YbPt (space group Pm$\bar{3}$m), +2.4% equibiaxial strain in (111)
functional: PET-OMat-S (machine-learned potential)
energy relative to the unstrained cell: 12.60 meV/atom
mean in-plane stress, positive in tension: 4.095 GPa

CsMgH3 (space group R-3m), interstitial H, in equilibrium with the phases into which the crystal would decompose
functional: r2SCAN with HSE06 band edges
formation energy with Fermi level in mid gap: 0.81 eV

ordered Ta$_{3}$Al$_{0.5}$Ga$_{0.5}$ (space group Pm$\bar{3}$)
functional: BEEF-vdW
density of states within about 0.2 eV of the Fermi level: 1.355 states/eV per atom

praseodymium indate perovskite, nitrogen atom occupying an oxygen lattice site, position 8d, fractional coordinates 0.2, 0.56, 0.69, growth limit with the lowest E$_{form}$ for this defect
functional: r2SCAN with HSE06 band edges
remark: further charges may be stable
formation energy with Fermi level in mid gap: 2.78 eV

rutile germanium dioxide, complex formed by an antimony atom occupying a germanium lattice site and a vacant oxygen site
functional: hybrid DFT (HSE06)
transition level above valence band (+3/+1): 1.21 eV
transition level below conduction band (+3/+1): 2.52 eV

InGaO$_{3}$ (0001) on a K$_{3}$Sb (0001) substrate
functional: r2SCAN+rVV10
work of separation: 1.47 J/m²
shortest distance across: 2.39 Å
interface dipole: 1.58 eV

ordered NiI$_{0.5}$Br$_{1.5}$ (space group P$\bar{3}$m1)
functional: r2SCAN+U+rVV10
magnetic moment: 0.00 μB/atom

Co$_{4}$Al$_{3}$Si (space group P4/mmm)
functional: DFT (r2SCAN)
bulk modulus: 202 GPa

Cu$_{8}$O$_{7}$ (space group I$\bar{4}$m2)
functional: r2SCAN+U
states at the Fermi level per eV per atom of its element (Cu 3d): 0.13
states at the Fermi level per eV per atom of its element (O 2p): 0.098

Ca$_{3}$O$_{2}$ (space group P6$_{3}$/mcm)
functional: DFT (r2SCAN)
volume: 18.7 Å³/atom

(20$\bar{1}$) PdSiSe$_{3}$ surface (space group C2/m), Se termination above Pd
functional: r2SCAN+rVV10
tensile surface stress averaged over directions: 0.1 N/m

CuGeBi (space group F$\bar{4}$3m)
functional: optB88-vdW
volume: 22.6 Å³/atom